compound & symmetry & theory & E_above_hull [meV per atom] & E$_{coh}$ per atom [eV/atom] & density [g/cm³] & E$_{form}$ (SOC) [eV/atom] & experiment \\
\hline
orthorhombic Bi$_{2}$Se$_{3}$ & Pnma & r²SCAN+rVV10 & 11 & 3.07 & 7.65 & -0.326 & Bi2Se3 (R-3m): cohesive energy 2.62 eV per atom (heats of formation), density 7.7 g/cm³ (293 K), formation enthalpy -0.291 eV/atom (298 K, high-temperature calorimetry) \\